Computed values

SCAN+rVV10 run on BaPb2Te3 (P-3m1, trigonal) finished: formation energy = -0.9 eV/atom
r²SCAN run on Ba0.2Ca1.8CuO3 (Immm, orthorhombic), chemically disordered alloy finished: volume = 13 Å³/atom
SevenNet-0 (machine-learned potential) run on Ag3PS4 (I-42m) finished: elastic stiffness constant C44 = 11.08 GPa, ν_VRH = 0.415, speed of sound (longitudinal, polycrystalline) = 3.662 km s⁻¹, polycrystalline shear wave velocity = 1.395 km s⁻¹, Debye characteristic temperature from elastic data = 167.4 K
r²SCAN run on Sr2AuO2Cl (R-3m, rhombohedral) finished: minimum optical phonon frequency ω_min at the Γ point (imaginary modes negative) = 54.37 cm-1, mean electronic dielectric constant ε_∞ = 3.535, isotropically averaged refractive index n(λ → ∞) = 1.880, optical anisotropy Δn (n_e − n_o) = -0.028